Calculated properties

## Pt1 Se4 W1 in P2/m, #10
optB88-vdW results
volume of the unit cell: 137.1 Å³
number of formula units Z: 1

## Sn3C5 in P-43m
LDA results
cell volume V: 99.45 Å³
number of atoms in the cell: 8

## Co1 O6 Sc1 Sr3 in R-3c, #167
r2SCAN+U results
volume of the unit cell (hexagonal axes): 860.6 Å³
number of formula units Z: 6

## Br1 F1 H1 La1 in R-3m, #166
HSE06 results
volume of the conventional unit cell (hexagonal axes): 498.7 Å³
number of atoms in the cell: 24
volume per atom: 20.78 Å³

## Y2AuAl in Fm-3m
r2SCAN results
cell volume (Z = 4): 379.7 Å³

## At3 Ba4 Cl1 H4 in I4mm, #107
PET-MAD-S 1.6 (machine-learned potential) results
conventional cell volume (24 atoms): 733.6 Å³
volume per atom: 30.57 Å³

## Ga1 Li7 Nb2 O10 in P-1, #2
r2SCAN results
cell volume V: 181.2 Å³
number of formula units Z: 1

## P1 Pt1 Sc1 in Pnma, #62
HSE06 results
unit cell volume: 188.2 Å³
number of atoms in the cell: 12

## Al2 Cu1 Ni1 Pt1 in Cm, #8
PBEsol results
unit cell volume: 142.7 Å³
number of formula units Z: 2

## Ni3 O12 V1 W2 in P2/c, #13
r2SCAN results
volume of the unit cell: 369.7 Å³
number of formula units Z: 2

## vanadium disilicide in I4/mmm, #139
PET-OMat-S (machine-learned potential) results
volume of the conventional unit cell (6 atoms): 77.45 Å³

## Ba2 C1 Mo2 O5 in P4/mmm, #123
PBEsol results
unit cell volume: 131.4 Å³
number of atoms in the cell: 10

## V6MnGa in Amm2
r2SCAN results
unit cell volume (Z = 2): 210.6 Å³

## C2 La6 Sb1 Sn1 in Fm-3m, #225
MACE-MPA-0 (machine-learned potential) results
unit cell volume (Z = 4): 1094 Å³
volume per atom: 27.34 Å³

## yttrium gallium garnet in Ia-3d, #230
revTPSS results
cell volume (Z = 8): 1882 Å³
volume per atom: 11.76 Å³

## Ag1 Mg1 O6 Se2 in C2/m, #12
HSE06 results
unit-cell volume: 299.7 Å³
number of atoms in the cell: 20

## MgZn2SeTe2 in P3m1
PBEsol results
unit cell volume: 165.6 Å³
number of atoms in the cell: 6

## Ni1 P1 Si1 in P21/c, #14
PBE results
conventional cell volume: 163.0 Å³
number of formula units Z: 4

## Np1 Rb1 Se3 Tl1 in P21/m, #11
r2SCAN+rVV10 results
volume of the conventional unit cell: 382.4 Å³
number of atoms in the cell: 12
volume per atom: 31.87 Å³

## Cd3 Se2 Te1 in P3m1, #156
PBEsol results
volume of the conventional unit cell: 179.3 Å³
number of atoms in the cell: 6

## C16H12N4O22Rb2U in P-1, #2
r2SCAN+U results
conventional cell volume: 664.6 Å³
number of atoms in the cell: 57

## Ca1 F8 La1 Na2 in Pmmm, #47
r2SCAN results
conventional cell volume (Z = 1): 169.4 Å³

## PdAg4Cd2Zn in R-3m
PBE results
unit cell volume (hexagonal axes): 428.3 Å³
number of atoms in the cell: 24

## As1 Au2 Ba4 P1 in P2/m, #10
HISS results
unit cell volume: 305.3 Å³
number of atoms in the cell: 8